Formula, Symmetry, Case, Method, Remark, Result
Mo2KO2Cl7, "C2/c, no. 15", "S_Cl (site 4 of 4), 1/14 substitution", WC, doubtful: it includes the strain energy of another functional's geometry, ΔE_sub 1.25 eV
LuNb0.65Ta0.35O4, "C2/c, no. 15", randomly mixed alloy, r²SCAN, -, V/N 11.8 Å³ per atom
a-Hf0.7Al0.25Si0.05O0.75N0.75, -, -, r²SCAN, a learned potential made the glass, static dielectric constant ε0 20.0
Zn3Hg2MgSe6, "Pmm2, no. 25", -, Hartree-Fock, -, E_onset (α = 10 μm⁻¹) 8.069 eV; reflectance at 589 nm 10.06 %; optical constant n at 589 nm 1.929; extinction coefficient k at 589 nm 0.000; optical constant n at 193 nm 2.180; extinction coefficient k at 193 nm 0.000
ZnMo2O4, Fd-3m, -, r2SCAN+U, -, minimum zinc–oxygen bond distance d_min 1.98 angstrom; minimum molybdenum–oxygen bond distance d_min 2.14 angstrom
Pu2CeRb3Se6, "C2/m, no. 12", -, r2SCAN+rVV10, -, electron DOS effective mass 9.5 m₀; CB effective density of states at 300 K 7.4e+20 cm⁻³; energy separation to the next conduction band of the same spin 0.01 eV; energy separation to the opposite-spin conduction band minimum 0.97 eV; mh* (DOS) 17 m₀; Nv at 300 K 1.8e+21 cm⁻³
ZnPdIrHf, "I-4m2, no. 119", -, r²SCAN, -, magnitude of CQ(Pd) 68.7 MHz; Pd NQR frequency ν_NQR (highest line) 20.6 MHz; zinc electric field gradient (Vzz) -0.77 ×10²¹ V/m²; ηQ(Zn) 0.00; magnitude of CQ(Zn) 2.28 MHz; Zn NQR frequency ν_NQR (highest line) 0.685 MHz
Fe3CoN4, P-43m, -, RPA@PBEsol, doubtful: it includes the strain energy of another functional's geometry, formation energy per atom 0.14 eV/atom
In2Ni9Zr, "R-3m, no. 166", "neutral V_Ni, 3b site (0, 0, 0.5), under Ni-rich conditions", r²SCAN, -, E_form 0.86 eV
tetragonal HfO2(001) on top of monoclinic In2Ge2O7(010), -, -, r2SCAN+rVV10, -, shortest nearest-neighbour distance across the interface 2.06 angstrom
Ga6Zn12Mg, "R-3, no. 148", -, r²SCAN, -, V/N 15.6 Å³ per atom
V2PaCaO8, "I-4m2, no. 119", -, r²SCAN, -, minimum vanadium–oxygen bond distance d_min 1.71 angstrom; minimum protactinium–oxygen bond distance d_min 2.23 angstrom; minimum calcium–oxygen bond distance d_min 2.33 angstrom
CuEuAs, "P63/mmc, no. 194", -, r²SCAN, -, real dielectric function ε1(633 nm) 17; ε″(633 nm) 10
Na6ZnSn2, C2/m, -, r²SCAN, -, arithmetic mean of the phonon frequencies 114 cm⁻¹; Debye characteristic temperature from the first moment of the phonon spectrum 218 K; largest gap in the vibrational density of states (VDOS) 33 cm⁻¹; energy of zero-point lattice vibrations 21.2 meV per atom; cV(298 K) 0.494 J/(g K)
In3CuP2S2, "Fmm2, no. 42", temperature: 300, r²SCAN, -, r2SCAN BTE lattice thermal conductivity along c at 300 K 8.81 W/m·K
Sn3PtCa3Ge2, "P-62m, no. 189", -, r²SCAN, -, average Bader charge of Ca 1.38 e; average Bader charge of Pt -1.40 e; average Bader charge of Sn -0.08 e; average Bader charge of Ge -1.26 e
CaAl2Si2-type Mg2BaAs2, -, -, HSE06 + spin-orbit coupling, -, intrinsic a-axis conductivity normalised by the relaxation time τ at 900 K 0.00082 ×10¹⁸ per Ω m s; intrinsic σ/τ along c at 900 K 0.00031 ×10¹⁸ per Ω m s
VBO4, "P-1, no. 2", -, r²SCAN, -, E_hull 47 meV per atom; E_coh 6.16 eV/atom; density 2.94 g/cm³
GaZnRh2Sc4, "R-3m, no. 166", -, r²SCAN, -, Sc-3d N(EF) per eV per Sc atom 0.49; Rh-4d N(EF) per eV per Rh atom 0.35; Zn-3d N(EF) per eV per Zn atom 0.011; Ga-4s N(EF) per eV per Ga atom 0.038; Ga-4p N(EF) per eV per Ga atom 0.28
MgCaP8, "C2221, no. 20", -, r2SCAN+rVV10, -, V/N 21.2 Å³ per atom
RhAgS2, "R-3m, no. 166", hole transport, HSE06 + spin-orbit coupling, -, S at carrier concentration 1e+21 cm⁻³ and T = 600 K 173 uV/K
Ca5In2Te6, R-3m, -, r²SCAN, -, formation energy per atom -1.52 eV/atom
Al4SiC4, P63mc, "(10-10) surface, ending in Al3C2 over Al2Si2C4", r²SCAN, -, work function Φ 3.89 eV
C5H6CdCl3N3O2, C2/c, -, r2SCAN+rVV10, -, average Bader charge of Cd 1.21 e; average Bader charge of C 0.42 e; average Bader charge of O -0.49 e; average Bader charge of N -0.77 e; average Bader charge of H 0.33 e; average Bader charge of Cl -0.67 e
Rb3Ca2NpO6, C2/m, -, HSE06, -, calculated lowest direct bandgap 3.15 eV
HfP2 (hafnium diphosphide), "Pnma, no. 62", -, r²SCAN, -, ⟨V_Bader⟩(Hf) 12.3 Å^3; ⟨V_Bader⟩(P) 18.4 Å^3
InAu4Zr, "Cmmm, no. 65", -, r²SCAN, -, magnitude of CQ(In) 42.1 MHz; In NQR frequency ν_NQR (highest line) 6.54 MHz
WC on Si(111), -, -, r²SCAN, -, interfacial energy σ 2.45 J/m²
Sr2B2S5, "P1, no. 1", -, r2SCAN+rVV10, -, bulk modulus B 27 GPa
cubic ScF3(110) on top of cubic CuBr(110), -, -, r2SCAN+rVV10, -, work of separation W_sep 0.406 J/m²; shortest nearest-neighbour distance across the interface 2.11 angstrom; interfacial dipole 1.31 eV
Ca4Sr8Ba, "I4/m, no. 87", -, r²SCAN, -, magnitude of CQ(Ca) 0.381 MHz; Ca NQR frequency ν_NQR (highest line) 0.082 MHz
Al2Os3Cr, "Cmmm, no. 65", -, SevenNet-0 (machine-learned potential), without LO-TO splitting, highest phonon wavenumber at q = 0 (without LO–TO splitting) 310 cm⁻¹